Computed values

According to r2SCAN+U, Li₅Fe₅Si₇O₂₄ (P1) has a magnetisation of 0.10 T.

According to r²SCAN, Cr₂GeSe₄ (Pnma) has a magnetisation of 0.45 T and a spin polarisation at Fermi level of 92 %.

According to r²SCAN, η-carbide-type Zr₃Zn₃O has a magnetisation of 0.034 T and a spin polarisation at Fermi level of -9 %.

According to r²SCAN, VFe₁₄Al (Cmmm) has a magnetisation of 2.06 T and a spin polarisation at Fermi level of -23 %.

According to r²SCAN, CaFePN (P4/nmm) has a magnetisation of 0.31 T and a spin polarisation at Fermi level of -55 %.

According to r²SCAN, Co₂VGe (Fm3̄m) has a magnetisation of 0.75 T and a spin polarisation at Fermi level of 100 %.

At the r2SCAN+rVV10 level, CrTa₂Se₂S₄ (R3m) shows a magnetisation of 0.001 T and a spin polarisation at Fermi level of 0.0 %.

At the r²SCAN level, La₁₀Ge₃Sb₃ (P6̄2m) shows a magnetisation of 0.15 T and a spin polarisation at Fermi level of -24 %.

According to r²SCAN, CrAu₇ (Fm3̄m) has a magnetisation of 0.38 T and a spin polarisation at Fermi level of -23 %.

At the r2SCAN+U level, CsRb2CeCl6 (P21/c) shows a magnetisation of 0.031 T.

At the r²SCAN level, Yb₃O₄Br (Cmcm) shows a magnetisation of 0.27 T.

At the r2SCAN+rVV10 level, RbNaPaBr6 (P-31c) shows a magnetisation of 0.034 T.